DFT results

* tetragonal Pb2SnTiO6 (space group P4/mmm): LDA unit cell volume (Z = 1) 124.0 Å³
* orthorhombic Li2BeS2 (space group Ibam): PET-OMAD-S (machine-learned potential) unit cell volume (Z = 4) 287.6 Å³